DFT results

formula & space group & theory & result \\
\hline
orthorhombic Sc$_6$Au$_5$Ga & Cmmm, #65 & r2SCAN & cell volume V 463.7 Å³; number of formula units Z 2 \\
Zr3Hf3Ge2P & P-62m & mBEEF & cell volume 169.2 Å³; number of atoms in the cell 9; volume per atom 18.80 Å³ \\